Calculated properties

Al₇Ag₈SbO₁₆ in P1, triclinic / r2SCANh / cell volume (32 atoms) 415.4 Å³
RbHS in Cmcm, orthorhombic / r²SCAN / cell volume (12 atoms) 311.7 Å³ / volume per atom 25.98 Å³
Sn2S3Se in C2/m / r2SCAN+D3(BJ) / cell volume 575.5 Å³ / number of formula units Z 4
YPd₃Zn₉ intermetallic in C2/m, monoclinic / r²SCAN / cell volume (Z = 2) 404.6 Å³
Co₃GaPb₂ intermetallic in P6/mmm, hexagonal / r²SCAN / cell volume (6 atoms) 110.0 Å³
tetrahedrite Cu₁₂Sb₄S₁₃ / vdW-DF3-opt2 / cell volume 1093 Å³ / number of formula units Z 2 / volume per atom 18.84 Å³
CuAuAl2S4 in I-4 / PBEsol+U / cell volume (16 atoms) 307.4 Å³
AlGa₄InNSb₅ in Cm, monoclinic / GGA-PBEsol / cell volume (Z = 2) 624.0 Å³